Simulation summary

Calculations on the WSi2(110)/single-layer arsenene contact with r²SCAN+rVV10 yield a work of separation without relaxation of 1.480 J/m², an interlayer spacing at the contact of 2.491 angstrom and a contact work function of 4.299 eV. Calculations on P on Si's site next to a vacancy of Si in zinc-blende SiGe (F-43m) (an ordered alloy) with HSE06 hybrid DFT (remark: P_Si–v_Si(-1) can rearrange into a lower defect; P_Si–v_Si can rearrange into a lower defect) yield a (1-/0) thermodynamic transition level above the valence band edge of 0.52 eV and a (1-/0) thermodynamic transition level below the conduction band edge of 0.58 eV. Calculations on B6 Cu1 V5 (Amm2, No. 38) with r²SCAN, from the Fermi surface yield an average plasma frequency of 3.28 eV. With r2SCAN meta-GGA, we obtain for Ni1 Zr5 (P4/mmm, No. 123) an ε″ (interband, 3 eV) of 14 and an ε″ (interband, 5 eV) of 8.7. With r2SCAN meta-GGA, we obtain for C5 Rh3 Sr4 (C2/m, No. 12) an ε″ (interband, 3 eV) of 7.5 and an ε″ (interband, 5 eV) of 3.9. With r²SCAN+rVV10, we obtain for As4 Ba3 Mg2 (C2/m, No. 12) (at T = 300 K) a 50% thermal conductivity accumulation frequency of 44 cm⁻¹ and a 90% thermal conductivity accumulation frequency of 100 cm⁻¹. With DFT (PBEsol), we obtain for an Ac2 Co1 N2(110) slab (I4/mmm, No. 139) a WF of 2.3 eV. With r2SCAN meta-GGA, we obtain for Cd1 Cu2 Ge1 S3 Te1 (Cm, No. 8) (at T = 300 K) an a-axis lattice thermal conductivity of a single 100 nm grain of 1.9 W/(m·K), a lattice thermal conductivity along the b axis within a single 100 nm grain of 1.9 W/(m·K) and a κ_L along c in a single 100 nm grain of 1.6 W/(m·K). With HSE06 hybrid DFT, we obtain for In2 Mg1 Se6 Zn2 (P1, No. 1) (-2% equibiaxial strain in (100)) a min. optical phonon freq. at Γ (imag. as negative) of 46.08 cm⁻¹. Calculations on Y6Fe4AgAu (I4/mmm) with r2SCAN meta-GGA (remark: doubtful: it relaxed to a cell whose proportions differ from the given one's by over 8%) yield a total magnetic moment per atom of 0.6 μB/atom. With r2SCAN meta-GGA, we obtain for Ni2 Ta1 Zr1 (Amm2, No. 38) (remark: metallic, and in good metals electrons carry most of the heat) a B/G of 4.16, a v_l of 4.77 km/s, a transverse sound velocity of 2.04 km/s, a v_m of 2.30 km/s, a Debye temperature (Θ_D) of 275 K and a κ_ph,min of 0.80 W/(m·K). Calculations on Al1 Co1 Ga1 (Pnma, No. 62) with r2SCAN meta-GGA yield an electric field gradient V_zz at Co of -2.60 ×10²¹ V/m², a Co quadrupolar asymmetry parameter η_Q of 0.99, a magnitude of the Co quadrupole coupling constant of 26.4 MHz, a highest Co NQR frequency of 5.07 MHz, an electric field gradient V_zz at Ga of 12.6 ×10²¹ V/m² and a Ga quadrupolar asymmetry parameter η_Q of 0.66.